Simulation summary

According to PET-OMAD-S (machine-learned potential), the (100) surface plane of IrRu$_3$ in Imm2 (4.1 Å thick film) has a surface energy γ of 3.47 J/m^2. According to r2SCAN+rVV10, Tb$_2$PmK$_3$Te$_6$ in C2/m has a formation energy per atom of -1.67 eV/atom. According to HSE06 hybrid DFT, IrMn$_2$Sr$_3$O$_9$ in P$\bar{3}$m1 has a maximum absolute local magnetic moment on Mn (atomic-sphere integration) of 3.36 Bohr magnetons, a maximum absolute local magnetic moment on Ir (atomic-sphere integration) of 1.05 Bohr magnetons and a maximum absolute local magnetic moment on O (atomic-sphere integration) of 0.15 Bohr magnetons. At the r2SCAN meta-GGA level, GaZnCuPd in F$\bar{4}$3m shows a formation energy per atom of -0.34 eV/atom. At the r2SCAN meta-GGA level, KSrVO4 in P212121 (at 300 K) shows a cutoff frequency for 50% of the phonon heat transport in 100 nm grains of 61 cm^-1 and a cutoff frequency for 90% of the phonon heat transport in 100 nm grains of 206 cm^-1. According to r2SCAN meta-GGA, Sc$_3$PTe in P2$_1$/m has a 11 component of the elastic stiffness tensor in Voigt notation of 133 GPa, a 12 component of the elastic stiffness tensor in Voigt notation of 63.1 GPa, a 13 component of the elastic stiffness tensor in Voigt notation of 52.2 GPa, a 22 component of the elastic stiffness tensor in Voigt notation of 141 GPa, a 23 component of the elastic stiffness tensor in Voigt notation of 48.7 GPa and a 33 component of the elastic stiffness tensor in Voigt notation of 120 GPa. According to DD-r2SCANH with spin-orbit coupling, Hf$_2$GaBiO$_8$ in P2 has a DD-r2SCANH minimum direct gap minus fundamental gap of 0.00 eV. According to r2SCAN with HSE06 band edges, Rh/Ga$_2$AsP(001) (remark: this method failed a lab check: a barrier's change between two contacts on one III–V crystal; this method failed a lab check: a barrier's change between two nitrides or other such compounds on Si or Ge) has an n-type Schottky barrier height of 1.17 eV and a p-type Schottky barrier height of 0.64 eV. According to HSE06+D3, zinc-blende AlAs in F-43m has a net magnetization of 0.00 μB per atom. According to r2SCAN+SOC, MoCrO$_3$ in R$\bar{3}$ has an orbital contribution to the Cr magnetic moment with spins oriented along the c axis of -0.022 Bohr magnetons, an orbital contribution to the Mo magnetic moment with spins oriented along the c axis of -0.047 Bohr magnetons, a μ$_{orb}$ of Cr (spins ∥ a) of -0.021 Bohr magnetons and a μ$_{orb}$ of Mo (spins ∥ a) of -0.046 Bohr magnetons. According to r2SCAN meta-GGA, the (112) surface plane of Al$_7$CuLaCa in P4mm (a half-occupied layer of Al termination above Al and CaLaAl$_4$ and, on the other side, a half-occupied layer of Al termination above CuAl) has an average surface energy of 1.08 J/m^2 and a mean tensile surface stress averaged over in-plane directions of 1.2 N/m. According to r2SCAN+rVV10, SrTeO$_3$·H$_2$O in P2$_1$/c has a Bader volume averaged over Sr sites of 17.0 Å³, a Bader volume averaged over H sites of 1.6 Å³, a Bader volume averaged over Te sites of 20.6 Å³ and a Bader volume averaged over O sites of 16.8 Å³. According to r2SCAN meta-GGA, Cu$_{11}$Sb$_3$ in Amm2 has a resistivity–mean free path product along the worst axis of 24.3 ×10⁻¹⁶ Ω m². According to r2SCAN meta-GGA, AuPt in R$\bar{3}$m has a B$_0$ of 210 GPa. According to r2SCAN meta-GGA, VO in C2/m has a formation energy per atom of -2.23 eV/atom. As measured, VO (Fm-3m) has a formation enthalpy of -426.8 kJ/mol (298 K). According to r2SCAN meta-GGA, Ti$_3$TeO$_8$ in P1 has an electron DOS mass m$_{de}$ of 6.7 m0, an effective density of states in the conduction band at room temperature of 4.3e+20 per cm³, an energy difference between the first and second conduction bands of 0.07 eV, an effective mass of holes of 5.7 m0, a hole DOS effective mass of 7.5 m0 and a N$_V$ (300 K) of 5.2e+20 per cm³. According to r2SCAN+rVV10, UCe$_2$K$_3$Se$_6$ in C2/m has an electron occupation of the 5f subshell per uranium atom of 3.2, a DOS-weighted average of E − E$_{VBM}$ over occupied U 5f states of -0.12 eV, an electron occupation of the 4p subshell per selenium atom of 4.8 and a DOS-weighted average of E − E$_{VBM}$ over occupied Se 4p states of -3.16 eV. According to rigid-ion Morse (force field), CaZrO3 in R3c has a Voigt–Reuss–Hill shear modulus of 87.67 GPa, an isotropic Young's modulus in the Voigt–Reuss–Hill (VRH) scheme of 227.1 GPa, a C$_{11}$ of 314.6 GPa, a C$_{12}$ of 138.1 GPa, a C$_{13}$ of 137.2 GPa and a C$_{33}$ of 227.4 GPa. Measurements on CaZrO3 (Pnma) find a Young's modulus of 180 GPa (ceramic). According to r2SCAN+rVV10, CeS$_3$ in P2$_1$/m has a layer thickness between outermost atomic planes of 6.00 Å, an interlayer d-spacing of the bulk of 8.86 Å and a minimum interatomic separation between neighbouring layers of 3.64 Å. According to r2SCAN meta-GGA, Pt$_3$Pd$_3$Ti$_2$ in P6$_3$/mmc has an electric field gradient V$_{zz}$ at Pd of -8.35 ×10²¹ V/m², a palladium electric field gradient (EFG) asymmetry parameter of 0.06, a magnitude of the Pd quadrupole coupling constant of 133 MHz and a highest ν$_{NQR}$(Pd) of 39.9 MHz. According to PET-OMAD-S (machine-learned potential), Hg3SeTe2 in I-4m2 (remark: without LO-TO splitting) has a highest-frequency Γ mode without LO–TO splitting of 146 cm^-1. According to r2SCAN meta-GGA, VB in Pnma has a bare intraband plasma frequency ħω_p of 3.59 eV, a lowest bare plasma energy over all polarisations of 3.22 eV, a lowest plasmon excitation energy of 11.18 eV, a solar absorptance α$_s$ (opaque) of 43 %, a luminous transmittance T$_{lum}$ for a 10 nm thin film of 21 % and a spectral extent of optical hyperbolicity of 0.00 eV. At the r2SCAN+rVV10 level, C$_2$H$_8$Cl$_2$MnN$_4$O$_2$ in Iba2 shows a ΔE to next VB (same spin) of 0.19 eV. According to r2SCAN+rVV10 with HSE06 band edges, $\mathrm{V_{Zn}}$ in ZnMgSe$_2$ in Pmc2$_1$ (under the most favorable growth conditions for the defect) has a formation energy (E$_F$ = E$_g$/2) of 1.49 eV.